Simulation summary

Q: What does HSE06 + SOC give for holes in TiSnF<sub>6</sub> (space group C2/c)?
A: The highest power factor over relaxation time (300 K) is 13 ×10¹⁰ W/(m K² s).

Task: estimate the HSE06 + SOC result for electrons in Mg<sub>2</sub>ZnMoO<sub>6</sub> (space group R3).
Answer: highest power factor over relaxation time (300 K) 30 ×10¹⁰ W/(m K² s), highest power factor over relaxation time (600 K) 33 ×10¹⁰ W/(m K² s) and highest power factor over relaxation time (900 K) 28 ×10¹⁰ W/(m K² s)

Task: estimate the HSE06 + SOC result for holes in Ag<sub>2</sub>MgSnTe<sub>4</sub> (space group I-42m).
Answer: highest power factor over relaxation time (300 K) 5.5 ×10¹⁰ W/(m K² s), highest power factor over relaxation time (600 K) 20 ×10¹⁰ W/(m K² s) and highest power factor over relaxation time (900 K) 40 ×10¹⁰ W/(m K² s)

Task: estimate the HSE06 + SOC result for electrons in Ba2Ag2AsP (space group P-6m2).
Answer: highest power factor over relaxation time (300 K) 21 ×10¹⁰ W/(m K² s), highest power factor over relaxation time (600 K) 59 ×10¹⁰ W/(m K² s) and highest power factor over relaxation time (900 K) 97 ×10¹⁰ W/(m K² s)

Q: What does r2SCAN + SOC give for electrons in Sr2Bi2O2Se3 (space group C2/m) (remark: The undoped crystal's own electrons and holes change the coefficient by 10 μV/K or more up to 10¹⁸ per cm³ at 900 K, and the second set's often at heavier doping and lower temperature too. Those values hang on the gap, and on giving electrons and holes the same relaxation time. r2SCAN usually makes a gap too narrow. HSE06 gives these bands a gap of 1.24 eV)?
A: The highest power factor over relaxation time (300 K) is 15 ×10¹⁰ W/(m K² s), the highest power factor over relaxation time (600 K) is 26 ×10¹⁰ W/(m K² s) and the highest power factor over relaxation time (900 K) is 37 ×10¹⁰ W/(m K² s).

Task: estimate the HSE06 + SOC result for holes in Zn2SeS (space group P3m1).
Answer: highest power factor over relaxation time (with a coefficient of at least 100 microvolt per K, 300 K) 3.5 ×10¹⁰ W/(m K² s)

Q: What does HSE06 + SOC give for electrons in MoN2 (space group P63/mmc)?
A: The highest power factor over relaxation time (300 K) is 31 ×10¹⁰ W/(m K² s), the highest power factor over relaxation time (600 K) is 67 ×10¹⁰ W/(m K² s) and the highest power factor over relaxation time (900 K) is 110 ×10¹⁰ W/(m K² s).

Task: estimate the HSE06 + SOC result for electrons in Sr<sub>2</sub>Ca<sub>2</sub>BiSbO (space group I4mm).
Answer: highest power factor over relaxation time (with a coefficient of at least 100 microvolt per K, 900 K) 12 ×10¹⁰ W/(m K² s)